Simulation summary

Q: What does r2SCAN+rVV10 give for ZrGe3Se3S2 in P3m1, #156?
A: The unit cell volume is 213.9 Å³ and the number of atoms in the cell is 9.